Formula  Symmetry  Case  Functional  Remark  Result
CoAsO4  C2/m  -  r2SCAN+U+rVV10  -  intralayer electron effective mass 0.92 m0; m*_DOS (electrons) 1.6 m0; Nc at 300 K 5.1e+19 cm^-3; energy distance from the lowest conduction band to the next 0.88 eV; mh 3.2 m0; in-plane hole effective mass m*h,∥ 2.6 m0
ScGaS3  Pnma  holes  HSE06 + spin-orbit coupling  -  thermoelectric power (TEP) at 300 K with doping of 1e+18 per cubic centimetre 566 uV/K; thermoelectric power (TEP) at 300 K with doping of 1e+19 per cubic centimetre 371 uV/K; thermoelectric power (TEP) at 300 K with doping of 1e+20 per cubic centimetre 199 uV/K; thermoelectric power (TEP) at 300 K with doping of 1e+21 per cubic centimetre 82 uV/K
KAgInF6  C2  -  DFT-r2SCAN  -  m*_DOS (electrons) 8.7 m0; Nc at 300 K 6.4e+20 cm^-3; energy separation to the next conduction band of the same spin 3.12 eV; exchange splitting between the conduction band minima of the two spin channels 3.10 eV; mh 13 m0; mh* (DOS) 8.1 m0
ZrMnO3  No. 148  -  r2SCAN+U  -  effective mass of electrons in the (001) plane 2.2 m0; conduction-band effective mass along c 4.7 m0
Sn3Au2Ca3  No. 63  -  DFT-r2SCAN  -  ΔEf -0.8 eV/atom
Ag3Cr(NH3)6(CN)6·2H2O  No. 2  -  r2SCAN+rVV10  -  distance to the convex hull 151 meV/atom; cohesive energy 4.04 eV/atom; ρ_calc 2.40 g/cm³
Ga3AlAs2Bi2  No. 25  -  PET-OMat-S (machine-learned potential)  metallic, and in good metals electrons carry most of the heat; the lattice part leaves out scattering by electrons, so may be too high  lowest zone-center optical phonon frequency (negative if imaginary) 35.71 cm⁻¹; directionally averaged lattice thermal conductivity κL at 300 K 8.175 W/(m K); average lattice thermal conductivity of the isotopically pure crystal at 300 K 8.220 W/(m K)
WC-type NbN  -  +1.5% shear deformation between [1-100] and [0001]  HSE12  -  electronic DOS in a window of about ±0.2 eV centered on the Fermi energy 0.021 states/eV per atom
MgMn2As2  P-3m1  -  DFT-r2SCAN  -  ρ_calc 4.85 g/cm³; cohesive energy 3.34 eV/atom
MnCu2SiSe4  No. 121  biaxially strained by +1.6% in the (001) plane, cell otherwise fixed  DFT-PBEsol  -  lowest zone-center optical phonon frequency (negative if imaginary) 54.94 cm⁻¹
Ir3Ce2Si5  No. 72  -  DFT-r2SCAN  -  ΔEf -1.0 eV/atom
Hf5Te4  I4/m  -  DFT-r2SCAN  -  computed E_gap 0.0 eV
LiAgB2S4  I-4  -  DFT-r2SCAN  -  lowest zone-center optical phonon frequency (negative if imaginary) 86.37 cm⁻¹
4H-SiC  P63mc  Be on Si's site next to vanadium (V, which isn't a vacancy) on Si's site  DFT-HSE06  -  pair binding energy (Fermi energy at the valence band edge, positive if bound) 0.38 eV; pair binding energy (Fermi energy at mid-gap, positive if bound) 0.80 eV; pair binding energy (Fermi energy at the conduction band edge, positive if bound) -0.80 eV; pair binding energy (neutral defects, positive if bound) 1.46 eV
a-(SiO2)0.67(BaO)0.33  -  -  r2SCAN+rVV10  a learned potential made the glass  volumetric mass density 3.705 g/cm³; tensile modulus 58.799 GPa; avg. CN of cations 5.250; mean bond length ⟨d⟩ 2.212 angstrom; ΔEf -3.134 eV/atom
Cs2KPuO5  Immm  -  r2SCAN+U  -  highest spin moment in any atom-centred sphere 1.15 Bohr magnetons